DFT results

According to PET-OMAD-S (machine-learned potential), AlB2-type TaB2 (P6/mmm) (at 9 GPa) has a c44 of 252.0 GPa, a VRH Poisson's ratio of 0.197, a longitudinal wave velocity of the polycrystalline aggregate of 6.624 km s⁻¹, an aggregate shear-wave velocity VS of 4.067 km s⁻¹ and a Debye temperature ΘD from the average sound velocity of 648.8 K. Measurements on TaB2 (P6/mmm) at ambient pressure find a Debye temperature of 545 K. At the DFT-PBEsol level, defect chalcopyrite ZnGa₂Se₄ shows a c44 of 36.36 GPa, a highest Gamma-point phonon wavenumber of the calculated cell of 253.8 cm-1, a VRH Poisson's ratio of 0.245, a longitudinal wave velocity of the polycrystalline aggregate of 3.852 km s⁻¹, an aggregate shear-wave velocity VS of 2.238 km s⁻¹ and a Debye temperature ΘD from the average sound velocity of 258.0 K.